DFT results

MoIrGe2 in P21; r2SCAN; unit cell volume (8 atoms) 121.6 Å³
C17H15N3S2 in P-1; r2SCAN+rVV10; unit cell volume 735.6 Å³; number of atoms in the cell 74
rhombohedral GaIrSr2 in R3m, rhombohedral; GAM; unit cell volume (hexagonal axes) 399.1 Å³; number of formula units Z 3
rhombohedral As3Se2SCl3 in R3, rhombohedral; r2SCAN+D3(BJ); unit cell volume (hexagonal axes) 631.0 Å³; number of atoms in the cell 27
monoclinic ordered Mg0.5Cd0.5S in Cm, monoclinic; mBEEF; unit cell volume (16 atoms) 385.5 Å³
monoclinic GaInY4O in Pm, monoclinic; PBEsol; unit cell volume 343.2 Å³; number of atoms in the cell 14
SrLa5Au6 in Cmmm; PBEsol; unit cell volume (24 atoms) 621.0 Å³
hexagonal Pt2Ir3Gd in P6/mmm, hexagonal; PBEsol; unit cell volume 103.6 Å³; number of formula units Z 1
tetragonal MgCaBa in I4/mmm, tetragonal; r2SCAN; unit cell volume 545.3 Å³; number of formula units Z 4
YbIn3 in Pm-3m; SCAN; unit cell volume (4 atoms) 95.56 Å³
orthorhombic Au4AgSb in Cmmm, orthorhombic; r2SCAN; unit cell volume (Z = 2) 226.4 Å³
trigonal Ru2CaBa3S9 in P-3m1, trigonal; PBEsol; unit cell volume 337.3 Å³; number of atoms in the cell 15
monoclinic Bi4Rh7S4 in C2/m, monoclinic; r2SCAN; unit cell volume 577.2 Å³; number of atoms in the cell 30
Pt2Mo-type Ni2Mo; r2SCAN+rVV10; unit cell volume (Z = 2) 71.46 Å³
trigonal AlGaSb2 in P3m1, trigonal; PBEsol; unit cell volume 347.2 Å³; number of formula units Z 3
monoclinic Na2O2·2H2O in C2/m, monoclinic; r2SCAN+rVV10; unit cell volume 170.0 Å³; number of atoms in the cell 20
orthorhombic AlSiCN in Pmc2_1, orthorhombic; r2SCAN+rVV10; unit cell volume 82.88 Å³; number of atoms in the cell 8
tetragonal BeB5P3 in P-42m, tetragonal; PBE; unit cell volume (9 atoms) 90.27 Å³
tetragonal Pd2Ni in I4/mmm, tetragonal; r2SCAN; unit cell volume 81.72 Å³; number of formula units Z 2
orthorhombic PdPtW in Imm2, orthorhombic; PBEsol; unit cell volume 88.66 Å³; number of atoms in the cell 6; volume per atom 14.78 Å³
monoclinic Ga9Ir3Sr2 in C2/c, monoclinic; r2SCAN; unit cell volume (Z = 4) 982.8 Å³; volume per atom 17.55 Å³
cubic Ni2Sc in Fd-3m, cubic; HSE06; unit cell volume 323.0 Å³; number of atoms in the cell 24
tetragonal PbHfSr2O6 in I4/m, tetragonal; LDA; unit cell volume 272.3 Å³; number of atoms in the cell 20; volume per atom 13.61 Å³
monoclinic Zr2Hf3C4N in Cm, monoclinic; PBEsol; unit cell volume (Z = 2) 245.2 Å³